First-principles data

Crystal & Space group & Method & Result \\
\hline
CaBeGe & P-6m2, no. 187 & r²SCAN & unit-cell volume (3 atoms) 58.44 Å³ \\
Rb3Ta2AsS11 & Cc, no. 9 & rVV10 & cell volume (Z = 4) 1784 Å³; volume per atom 26.23 Å³ \\
TaNb3Se2 & P4mm, no. 99 & rVV10 & unit cell volume 118.7 Å³; number of formula units Z 1; volume per atom 19.79 Å³ \\
Sc2NiIr & Cmmm, no. 65 & r²SCAN & unit cell volume (8 atoms) 129.4 Å³; volume per atom 16.17 Å³ \\
antimony sulfobromide (SbSBr) & C2/m, no. 12 & HSE06+D3 & unit-cell volume 335.3 Å³; number of formula units Z 4; volume per atom 27.94 Å³ \\
NbCd3 & Pm-3m, no. 221 & LDA & conventional cell volume 73.83 Å³; number of formula units Z 1 \\
Ag3NiF6 & P-1, no. 2 & r2SCAN+U & volume of the unit cell 132.8 Å³; number of formula units Z 1 \\
Sb2Si3S9 & P63/m, no. 176 & PET-MAD-S 1.6+D3(BJ) (machine-learned potential) & unit cell volume (28 atoms) 719.8 Å³; volume per atom 25.71 Å³ \\
SnGe2SiO8 & P-4, no. 81 & optB88-vdW & volume of the conventional unit cell 198.1 Å³; number of formula units Z 1; volume per atom 16.51 Å³ \\
YGa & Cmcm, no. 63 & B3LYP & cell volume 197.4 Å³; number of formula units Z 4 \\
Bi2GeO4(SO4) & I-4, no. 82 & HSE06 & cell volume V (Z = 2) 296.4 Å³ \\
silver aluminum sulfide (AgAlS2) & P3m1, no. 156 & PET-MAD-S 1.6 (machine-learned potential) & unit cell volume (4 atoms) 73.57 Å³ \\
Zr7Se12 & P-31m & rev-vdW-DF2 & unit cell volume 456.6 Å³; number of atoms in the cell 19 \\
YPtSi & P-6m2, no. 187 & r²SCAN & volume of the unit cell (3 atoms) 59.82 Å³ \\
HfVH4 & P4/mmm, no. 123 & r²SCAN & conventional cell volume 45.90 Å³; number of formula units Z 1; volume per atom 7.650 Å³ \\
MgAg2Zn10 & Fmmm & r²SCAN & volume of the conventional unit cell 820.6 Å³; number of formula units Z 4 \\
Ta8Al & I4/mmm & EAM (force field) & unit cell volume (Z = 2) 326.0 Å³ \\
Ga3Al2As5 & R3m, no. 160 & LDA & unit cell volume (hexagonal axes, 30 atoms) 667.8 Å³ \\
CSi3 & P-4m2, no. 115 & PET-OMAD-S (machine-learned potential) & unit cell volume (Z = 1) 58.38 Å³ \\
marcasite-type nickel diselenide & Pnnm, no. 58 & LDA & unit-cell volume (Z = 2) 101.2 Å³ \\
GdY3Fe4O12 & Pm, no. 6 & r2SCAN+U & volume of the unit cell 227.2 Å³; number of formula units Z 1 \\
wurtzite zinc sulfide & - & r²SCAN & volume of the conventional unit cell (4 atoms) 78.35 Å³ \\
B2 ScMg & - & r²SCAN & unit cell volume (2 atoms) 46.48 Å³ \\
LaPbBi2 & P4/mmm, no. 123 & LDA & unit cell volume (4 atoms) 117.0 Å³ \\
NaLiO4 & P2/m, no. 10 & SevenNet-l3i5 (machine-learned potential) & conventional cell volume 67.12 Å³; number of formula units Z 1 \\
Co3Rh2Pd4 & Cm, no. 8 & r²SCAN & unit-cell volume (Z = 2) 245.5 Å³ \\
TiGe & Cmcm, no. 63 & MACE-MPA-0 (machine-learned potential) & volume of the unit cell 128.3 Å³; number of formula units Z 4 \\
Pb4SeTe3 & P4/mmm, no. 123 & PET-OMat-S (machine-learned potential) & cell volume V 273.3 Å³; number of formula units Z 1 \\
Sr2UNiO6 & Fm-3m, no. 225 & PET-OMat-S (machine-learned potential) & cell volume 564.2 Å³; number of atoms in the cell 40 \\
Fr2Zn3S4 & Ibam & r2SCAN+rVV10 & unit cell volume (Z = 4) 932.4 Å³ \\
CaY2Pt3 & P4/mmm, no. 123 & r²SCAN & unit-cell volume (Z = 1) 127.1 Å³ \\
FeV2Se5 & Cmcm, no. 63 & rev-vdW-DF2 & unit-cell volume (32 atoms) 630.7 Å³ \\